First-principles data

SrGa2O4 in P21/c, neutral O vacancy (V_O), Wyckoff 4e, x = 0.26, y = 0.59, z = 0.54, oxygen-rich growth conditions / DFT-r2SCAN / E_form: 4.1 eV
Rb2TiF6 in P63mc, neutral Ti vacancy (V_Ti), Ti-rich chemical potentials / DFT-r2SCAN / E_form: 19.9 eV
Li2SnF6 in P42/mnm, neutral F vacancy (V_F) (site 1 of 2), 36-atom cell, μ_i = μ_i(pure element) / DFT-PBEsol / E_form: 4.6 eV
PdAu3Cu3Sn5 in Cm, neutral Sn vacancy (V_Sn) (site 1 of 5), 36-atom cell, μ_i = μ_i(pure element) / DFT (LDA) (remark: doubtful: it includes the strain energy of another functional's geometry) / E_form: 2.1 eV
La2Pt3Sn in P63/mmc, neutral Pt vacancy (next to 3 Pt), 36-atom cell, from the pure elements / PET-MAD-S 1.6 (machine-learned potential) / E_form: 1.5 eV
Ca2PtO4 in Cmmm, neutral O vacancy (5-fold site), 28-atom cell, from the pure elements / DFT-PBEsol / E_form: 3.7 eV
ZrTiI4, neutral I vacancy (V_I) (site 2 of 4) in a sheet, 36-atom cell, μ_i = μ_i(pure element) / r2SCAN+D3(BJ)-ATM (remark: doubtful: it includes the strain energy of another functional's geometry) / E_form: 2.8 eV
Fr2ZnTe2 in C2/c, neutral interstitial H atom (H_i), 30-atom cell, μ_i = μ_i(pure element) / DFT (LDA) (remark: doubtful: it includes the strain energy of another functional's geometry) / E_form: 1.8 eV
RhCuZn6 in Pmm2, neutral Cu vacancy (V_Cu), 32-atom cell, μ_i = μ_i(pure element) / r2SCAN+SOC (remark: doubtful: it includes the strain energy of another functional's geometry) / E_form: 0.6 eV
In4N3P in P3m1, neutral In vacancy (V_In) (site 2 of 4), 32-atom cell, μ_i = μ_i(pure element) / AM05 (remark: doubtful: it includes the strain energy of another functional's geometry) / E_form: 4.7 eV
CrCuAl in P4/nmm, neutral antisite Cu on the Al sublattice (Cu_Al), 24-atom cell, μ_i = μ_i(pure element) / DFT-PBEsol / E_form: 1.0 eV
PdGeS3 in C2/m, neutral Pd vacancy (V_Pd), Pd-rich chemical potentials / r2SCAN+rVV10 / E_form: 2.9 eV
Hf2MoFe3 in R-3m, neutral antisite Mo on the Hf sublattice (Mo_Hf), 24-atom cell, μ_i = μ_i(pure element) / SevenNet-0 (machine-learned potential) (remark: not the ground state) / E_form: 1.1 eV
CaAuGa in Pnma, neutral Ca vacancy (V_Ca), Ca-rich chemical potentials / DFT-r2SCAN / E_form: 2.8 eV
RuCo2Ni in P4/mmm, neutral Ru vacancy, 32-atom cell, from the pure elements / DFT-PBEsol / E_form: 1.4 eV
MgCd7Se4Te4 in P3m1, neutral antisite Se on the Te sublattice (Se_Te) (site 1 of 4), 48-atom cell, μ_i = μ_i(pure element) / DFT (LDA) (remark: doubtful: it includes the strain energy of another functional's geometry) / E_form: -0.2 eV